crystal  symmetry  functional  result
SnTiCa2O6  R3  DFT (r2SCAN)  unit-cell volume (hexagonal axes) 385.3 Å³; number of formula units Z 3
AmAgBaSe3  Cmcm  r2SCAN+rVV10  unit cell volume (24 atoms) 655.9 Å³
CuAgF6  R-3  SevenNet-l3i5 (machine-learned potential)  volume of the unit cell (hexagonal axes, Z = 3) 365.9 Å³
ScBi2SbSe6  R3m  PBE+D3(BJ)  unit cell volume (hexagonal axes, 30 atoms) 797.0 Å³
CrCaBaF7  P2/c  hybrid DFT (HSE06)  cell volume V 571.2 Å³; number of formula units Z 4; volume per atom 14.28 Å³
ZrTiO4  P21/m  DFT (PBEsol)  cell volume V (12 atoms) 223.2 Å³
hafnium silicate  F-43m  SevenNet-0+D3(BJ) (machine-learned potential)  unit cell volume 556.7 Å³; number of formula units Z 4; volume per atom 23.19 Å³
plutonium monoselenide  Pm-3m  BLYP  cell volume V 50.63 Å³; number of formula units Z 1
PtCs2C2  P-3m1  DFT (PBE)  volume of the conventional unit cell 149.6 Å³; number of formula units Z 1; volume per atom 29.92 Å³
Ni3Sc4Y2C3  C2/c  DFT (r2SCAN)  unit-cell volume (Z = 4) 759.8 Å³
MgSnSe2  P63mc  optB88-vdW  unit cell volume (8 atoms) 237.0 Å³; volume per atom 29.63 Å³
CuBaSO  Pmmm  DFT (PBEsol)  unit cell volume (4 atoms) 77.87 Å³
chromium gallium carbide  P63/mmc  DFT (PBE)  cell volume V (Z = 2) 89.76 Å³
Pb2TeS  P4/mmm  PET-OMAD-S (machine-learned potential)  cell volume V (4 atoms) 119.9 Å³; volume per atom 29.97 Å³
Na2KCsSe2  P4mm  hybrid DFT (HSE06)  unit cell volume (6 atoms) 190.9 Å³
Pd4GeSi3  P21  DFT (r2SCAN)  cell volume V 242.0 Å³; number of formula units Z 2
GaBP2  P-4m2  optB88-vdW  unit cell volume (4 atoms) 63.74 Å³; volume per atom 15.94 Å³
Pd3CuIr4  C222  DFT (PBEsol)  unit cell volume (16 atoms) 221.7 Å³
CsSe3S3  P-1  r2SCAN+rVV10  unit cell volume (28 atoms) 868.3 Å³; volume per atom 31.01 Å³
Mg2Ru2O8ClF  Cm  DFT (r2SCAN)  unit cell volume 457.9 Å³; number of atoms in the cell 28
face-centered cubic cobalt  -  DFT (PBE)  unit cell volume (4 atoms) 43.54 Å³
GeSb4Se4  P-3m1  r2SCAN+D4  unit cell volume (Z = 1) 247.6 Å³; volume per atom 27.51 Å³
Ti5Ir6Cu  Immm  r2SCAN+rVV10  unit cell volume 346.7 Å³; number of atoms in the cell 24
KLi2NpBr6  R3  r2SCAN+U  unit cell volume (hexagonal axes) 915.3 Å³; number of formula units Z 3; volume per atom 30.51 Å³